Calculated properties

cubic Rb<sub>2</sub>S(110)/cubic BN(110); r2SCAN+rVV10; work of separation per unit area: 0.47 J m⁻²; shortest interfacial contact distance: 1.97 Å; dipole-induced potential shift at the interface: -2.02 eV
Nb<sub>5</sub>Pd [#65]; r2SCAN; maximum ρλ over the transport axes: 10.4 ×10⁻¹⁶ Ω m²
V<sub>4</sub>GeSiN<sub>2</sub> [#187]; r2SCAN; maximum ρλ over the transport axes: 31.8 ×10⁻¹⁶ Ω m²; current spin polarization: 1 %
EuCr<sub>2</sub>As<sub>2</sub> [#139]; r2SCAN; logarithmic volume derivative of the magnetic moment: 0.28; B: 60.9 GPa